Computed values

| formula | space group | case | theory | result |
|---|---|---|---|---|
| intermetallic Y3RhAu2Zn3 | P-62m | - | r2SCAN | L* (CIELAB colour) 76; CIELAB a* 9; yellowness (b*) -5; CIELAB chroma C* 10 |
| Hf2ZrTa2Fe2Os5Ir3Al5 | C2 | (301) surface, nonmagnetic calculation | r2SCAN | surface energy 2.9 J m⁻² |